Tl3(SeO3)F (space group R3m); r2SCAN+rVV10; maximum eigenvalue of the hole effective-mass tensor: 1.56 m₀; separation ΔE between the top valence band and the next lower band at the hole band edge: 0.49 eV; minimum interband spacing to the next-higher band over near-edge electron states: 0.86 eV; minimum splitting between the top two valence bands near the VBM: 0.13 eV; mean effective mass m* of the heavier charge carrier: 1.02 m₀; heavier-to-lighter carrier mean effective mass ratio: 2.91
Rb2TlSbI6 (space group I4/m); r2SCAN+rVV10; maximum eigenvalue of the hole effective-mass tensor: 0.23 m₀; separation ΔE between the top valence band and the next lower band at the hole band edge: 1.51 eV; minimum interband spacing to the next-higher band over near-edge electron states: 0.29 eV; minimum splitting between the top two valence bands near the VBM: 1.39 eV; mean effective mass m* of the heavier charge carrier: 0.19 m₀
NiTeO4 (space group Cmmm); r2SCAN+rVV10; maximum eigenvalue of the hole effective-mass tensor: 3.89 m₀; separation ΔE between the top valence band and the next lower band at the hole band edge: 0.23 eV; minimum interband spacing to the next-higher band over near-edge electron states: 2.23 eV; minimum splitting between the top two valence bands near the VBM: 0.12 eV
TlIn3I2Br2 (space group Pmm2); r2SCAN+rVV10; maximum eigenvalue of the hole effective-mass tensor: 1.88 m₀; separation ΔE between the top valence band and the next lower band at the hole band edge: 0.22 eV; minimum interband spacing to the next-higher band over near-edge electron states: 0.60 eV; minimum splitting between the top two valence bands near the VBM: 0.18 eV; mean effective mass m* of the heavier charge carrier: 0.37 m₀